Calculated properties

Q: What does r²SCAN give for SrPtGe [I41md]?
A: The mean Bader charge (Sr) is 1.43 e, the mean Bader charge (Pt) is -1.27 e and the mean Bader charge (Ge) is -0.15 e.

Task: estimate the r²SCAN result for AlIr2O6 [P321].
Answer: mean Bader charge (Al) 2.59 e, mean Bader charge (Ir) 1.95 e and mean Bader charge (O) -1.08 e